DFT results

compound	symmetry	system	functional	remark	result
Ho₂Te₅O₁₃	P1̄	-	r²SCAN+rVV10 shifted to the HSE06 gap	4f levels left out	lowest photon energy with direct absorption coefficient α_dir ≥ 1 μm⁻¹ 4.28 eV; calculated absorption onset energy minus bandgap 0.11 eV; lowest photon energy with direct absorption coefficient α_dir ≥ 10 μm⁻¹ 4.47 eV; coefficient of direct absorption for 589 nm light 0.00 per μm; limiting efficiency of a 0.5-micrometre-thick solar cell based on the direct absorption spectrum 0.0 %
CuSI	C2/m	-	r²SCAN+rVV10	-	calculated band-gap energy (incl. SOC) 0.00 eV
HgIn2TeSe3	Cm	-	AM05	-	calculated bandgap energy 0.47 eV
ZrNbSb	I4/mmm	+2% biaxial strain in the (100) plane, other dimensions held	DFT-PBEsol	-	lowest zone-centre optic mode frequency (negative when imaginary) 83.20 cm-1
Y₄In₂O	P2₁/m	-	DFT (r2SCAN)	-	d ln μ/d ln V of the magnetic moment μ -0.20; bulk modulus (K) 57.2 GPa
Pt₂PdNi₅	R3m	-	MACE-MPA-0 (machine-learned potential)	-	incompressibility 210 GPa
Ti₂O₂(SO₄)(OH)₂·2H₂O	C2/c	-	r²SCAN+rVV10	-	electron self-trapping energy 1.28 eV; self-trapped electron level depth 2.76 eV; depth of the small electron polaron state localised on titanium 2.76 eV
CrO(PO₄)	Cc	-	hybrid DFT (HSE06)	-	calculated smallest valence-to-conduction band separation at the same k-point 3.48 eV
ordered AuBr₀.₅I₀.₅	P4₂cm	two-dimensional (2D) nanosheet, 1 ML	optB88-vdW	-	cleavage energy E_cl 0.34 J m-2
SrPd4In2Al	R-3m	-	DFT (r2SCAN)	-	V/N 19.9 Å3/atom
double perovskite NaLa₂IrO₆(0 1 0)	-	top layer O, then O and La, from the bulk band edges	DFT (r2SCAN)	-	E_vac − E_CBM 4.10 eV
TiVMoO6	P42nm	-	r²SCAN+U	-	m_h* (ab plane) 1.6 m_e; m_h* along c 14 m_e